trigonal Ti₂BC in P3̄m1 | PBEsol, at 300 K with vibrations | volume at 300 K with vibrations by PBEsol: 10.56 Å³ per atom